{"compound": "TiWB2", "space_group": "I41md", "method": "r²SCAN", "net magnetic moment [μB/formula unit]": 0.00}
{"compound": "CoPSiO", "space_group": "Pmc21", "method": "HSE", "remark": "another spin order may be lower", "net magnetic moment [μB/formula unit]": 1.99}
{"compound": "CaMnSi2O6", "space_group": "C2/c", "method": "r²SCAN+U", "net magnetic moment [μB/formula unit]": 0.00}
{"compound": "InAl4As5", "space_group": "I-4", "method": "r²SCAN", "net magnetic moment [μB/formula unit]": 0.00}
{"compound": "tetradymite-type Sb2Te2Se", "space_group": "R-3m", "method": "rev-vdW-DF2", "net magnetic moment [μB/formula unit]": 0.00}
{"compound": "Cd2Sc2O5", "space_group": "P-3", "method": "r²SCAN", "net magnetic moment [μB/formula unit]": 0.00}
{"compound": "Rb2Pt", "space_group": "P63/mmc", "method": "r²SCAN", "net magnetic moment [μB/formula unit]": 0.00}
{"compound": "Sr3Mn2RuO9", "space_group": "P-3m1", "method": "r²SCAN+U", "net magnetic moment [μB/formula unit]": 4.00}